Simulation summary

- monoclinic Ni3In2Te2 [C2/m], (100) in-plane biaxial strain of +1.5%: vdW-DF-C09 electronic DOS in a window of about ±0.2 eV centered on the Fermi energy 0.529 states/eV per atom, strain energy per atom 3.466 meV per atom, avg. in-plane stress (+ = tension) 1.641 GPa
- monoclinic Na2AgF6 [P21/c]: r2SCAN effective mass of electrons at an angle of 4° to the normal of the ab plane 19 m_e